hybrid DFT (HSE06) run on intermetallic ScNiZnAl (F-43m) finished: formation energy per atom = -0.5 eV per atom